Calculated properties

When a WSeTe/MoxW1−xTe2 (x = 0.5) heterobilayer is calculated with r²SCAN+rVV10 with HSE06 band edges (remark: this method failed a lab check: barrier for holes), the VBM of the bottom layer relative to the top layer is -0.218 eV.

When a ZnPS3/SnSb2Te4 heterobilayer is calculated with r²SCAN+rVV10 with HSE06 band edges (remark: this method failed a lab check: barrier for holes), the VBM of the bottom layer relative to the top layer is 1.767 eV.

We ran r²SCAN+rVV10 with HSE06 band edges on a WSi2N4/MoSi2N4 heterobilayer (remark: this method failed a lab check: barrier for holes) and found that its VBM of the bottom layer relative to the top layer is -0.293 eV.

When a MoxW1−xSe2 (x = 0.25)/MoSeTe heterobilayer is calculated with r²SCAN+rVV10 with HSE06 band edges (remark: this method failed a lab check: barrier for holes), the VBM of the bottom layer relative to the top layer is 0.320 eV.

When WSTe on PbI2 is calculated with r²SCAN+rVV10 with HSE06 band edges (remark: this method failed a lab check: barrier for holes), the VBM of the bottom layer relative to the top layer is -2.173 eV.

We ran r²SCAN+rVV10 with HSE06 band edges on a HfNBr/In2Se3-tet heterobilayer (remark: this method failed a lab check: barrier for holes) and found that its VBM of the bottom layer relative to the top layer is 1.508 eV.

We ran r²SCAN+rVV10 with HSE06 band edges on a WSeTe/SnSe2 heterobilayer (remark: unreliable, as it has next to no gap; this method failed a lab check: barrier for holes) and found that its VBM of the bottom layer relative to the top layer is -1.476 eV.

We ran r²SCAN+rVV10 with HSE06 band edges on a WSi2N4/ZrNCl heterobilayer (remark: this method failed a lab check: barrier for holes) and found that its VBM of the bottom layer relative to the top layer is -1.77 eV.

We ran r²SCAN+rVV10 with HSE06 band edges on a PbO/MoS2 heterobilayer (remark: this method failed a lab check: barrier for holes) and found that its VBM of the bottom layer relative to the top layer is -0.644 eV.

When a HfSeS/MoxW1−xSe2 (x = 0.5) heterobilayer is calculated with r²SCAN+rVV10 with HSE06 band edges (remark: this method failed a lab check: barrier for holes), the VBM of the bottom layer relative to the top layer is 0.670 eV.

When an AlOCl/WSeTe heterobilayer is calculated with r²SCAN+rVV10 with HSE06 band edges (remark: this method failed a lab check: barrier for holes), the VBM of the bottom layer relative to the top layer is 4.29 eV.

We ran r²SCAN+rVV10 with HSE06 band edges on Mo0.25W0.75S2 on ZrS2 (remark: this method failed a lab check: barrier for holes) and found that its VBM of the bottom layer relative to the top layer is -0.989 eV.